Formula  Symmetry  System  Functional  Remark  Result
SrZrF6  Cmme  substitutional niobium impurity at the zirconium site  r²SCAN with HSE06 band edges  -  acceptor ionization energy (0/−1) 6.99 eV
Ir2CoZn  -  (110) film, about 8 Å thick  DFT (LDA)  -  total magnetic moment per atom 0.34 μB/atom
RbCoOs2O8  C2/m  -  r²SCAN+U  -  electronic density of states N(EF) with SO coupling 0.36 per eV per atom
Zr5Al3N  P63/mcm  (11-21) facet  DFT (LDA)  -  specific surface energy 2.08 J/m^2
K3ScV2O8  P-3m1  -  DFT (r2SCAN)  -  effective hole mass parallel to the ab plane 2.8 mₑ; effective hole mass along the crystallographic c axis 3.1 mₑ
BaV2O6  C2/m  -  DFT (r2SCAN)  -  m*h,b 7.2 mₑ; mh at 2° to [100] 8.8 mₑ; hole effective mass at 2° from the c* axis 16 mₑ
Ni2PdSe4  P-1  -  DFT (r2SCAN)  metallic, and in good metals electrons carry most of the heat  ratio of bulk modulus to shear modulus 2.62; speed of sound (longitudinal) 4.18 km/s; transverse elastic wave velocity vt 2.10 km/s; average speed of sound 2.36 km/s; Debye temperature (ΘD) 266 K; minimal lattice thermal conductivity (k_min) 0.67 W/mK
amorphous ZrMgLaOxNy (Zr:Mg:La = 57:29:14, O:N = 50:50)  -  -  r²SCAN+rVV10  a learned potential made the glass  electronic dielectric constant εel 5.65; static dielectric constant (electronic + ionic) 24.5
Ti2RhPt  C2/m  -  DFT (r2SCAN)  -  heat of formation -0.89 eV per atom
wurtzite-stannite Cu2ZnGeS4  Pmn21  Zn on Cu's site, in the growth that favours it most  r²SCAN with HSE06 band edges  -  formation energy with the Fermi level at midgap 0.69 eV
VSe  P63/mmc  -  r²SCAN and PBEsol  -  position of the strongest Raman peak 173 cm^-1
CuAu-ordered CuInS2  P-4m2  biaxial ε∥ = +1%, (001) plane  hybrid DFT (HSE06)  -  out-of-plane strain ε⊥ for the (001) orientation -1.292 %